Computed values

| Formula | Symmetry | System | Theory | Median mean free path (MFP) of heat-conducting phonons [nm] | Median velocity of the phonons responsible for heat conduction [km s⁻¹] | Median relaxation time τ of the heat carriers [ps] |
|---|---|---|---|---|---|---|
| Ga2AlCrS6 | C2/c | absolute temperature 600 K | r²SCAN | 65 | 3.7 | 15 |